{"compound": "orthorhombic SrRuO₃", "system": "dilute Nb impurity", "method": "r²SCAN", "remark": "it replaces Ru", "heat of solution ΔH_sol at the solubility limit [eV]": -0.04, "volume change [Å³ per solute atom]": 4.2}